DFT results

Within r2SCAN+U, dysprosium chromate [I4$_{1}$/amd] (remark: 4f levels left out) is found to have a volumetric swelling on lithium uptake of 6.4 %, a V$_{avg}$ for Li intercalation of 2.48 V, an average binding energy E$_{b}$ of Li in the voids of the host lattice of 2.48 eV per atom, a lithium atoms accommodated per host formula unit of 1 and an energy of the Li-filled structure relative to competing phases of 114 meV per atom.